| Compound | Symmetry | Method | Remark | Average volume per atom [Å³ per atom] |
|---|---|---|---|---|
| monoclinic Au$_{3}$Co$_{2}$NiO$_{6}$ | C2/m, no. 12 | SevenNet-l3i5 (machine-learned potential) | not the ground state | 11.7 |